DFT results

## SrSnS3 [Cmcm]
r²SCAN results
energy above the ground-state hull: 58 meV atom⁻¹
atomisation energy per atom: 4.03 eV per atom
crystallographic density D_x: 4.35 g/cm^3
ΔH_f (incl. SOC): -1.238 eV per atom

## In2HfF6 [C2/m]
r²SCAN+rVV10 results
remark: has imaginary modes; without LO-TO splitting
ω_max(Γ): 594 cm^-1

## Ba5Sn [P4/mmm]
optPBE-vdW results
average volume per atom: 54.3 Å^3/atom

## SrNb2O6 [C2/m]
GGA-PBEsol results
lowest q = 0 optical phonon frequency ν_opt (minus sign if imaginary): 107.6 cm^-1
orientationally averaged electronic relative permittivity ε_r,∞: 4.170
long-wavelength index of refraction (isotropic average): 2.042

## C13H11Cl2CuN3OS [P-1]
r²SCAN+rVV10 results
effective density of states at the valence band edge at 300 K: 2.3e+20 per cm³
energy offset ΔE to the next same-spin valence band: 0.10 eV
energy distance to the opposite-spin VBM: 0.13 eV

## Rb4CdSi2O7 [P-1]
r²SCAN results
electric field gradient (EFG) V_zz at cadmium nuclei: 31.7 ×10²¹ V/m²
cadmium electric field gradient (EFG) asymmetry parameter: 0.38
electric field gradient (EFG) V_zz at silicon nuclei: -3.41 ×10²¹ V/m²
silicon electric field gradient (EFG) asymmetry parameter: 0.68

## Ba2RuMgN [P4/mmm]
HSE06 results
theoretical band-gap energy: 0.00 eV

## orthorhombic Ti3Sn
r²SCAN results
shear modulus: 50 GPa